Calculated properties

compound & space group & method & r2SCAN-BTE κ$_l$ ∥ a at 300 K [W m-1 K-1] & b-axis lattice thermal conductivity at 300 K from the Boltzmann transport equation with r2SCAN [W m-1 K-1] & r2SCAN BTE lattice thermal conductivity along c at 300 K [W m-1 K-1] & thermal-conductivity-weighted median phonon mean free path at 300 K from r2SCAN BTE calculations [nm] & κ$_L$ (avg., isotopically pure, 300 K, r2SCAN-BTE) [W m-1 K-1] & 4-phonon to total scattering rate ratio for heat-carrying modes (phonon BTE, r2SCAN, 300 K) [%] \\
\hline
CuNb3O8 & P21/c & r2SCAN & 1.90 & 2.55 & 1.68 & 16.5 & 2.01 & 11.1 \\
Cu$_2$GeS$_4$Sr & P3$_2$21 & r2SCAN+rVV10 & 1.96 & 1.96 & 1.80 & 53.0 & 1.92 & 8.5 \\
ordered Ga$_{0.5}$Al$_{0.5}$N & P3m1 & r2SCAN & 213.18 & 213.18 & 132.65 & 527.8 & 199.78 & 3.0 \\
gallium antimonate & P2$_1$/c & r2SCAN & 18.68 & 16.67 & 21.26 & 45.5 & 20.17 & 4.6 \\
RbNaMgCl4 & Pmc21 & r2SCAN & 1.54 & 0.67 & 0.64 & 7.3 & 0.95 & 10.6 \\
Zn2GeSe4 & I-42m & r2SCAN & 5.65 & 5.65 & 9.23 & 86.9 & 7.05 & 9.3 \\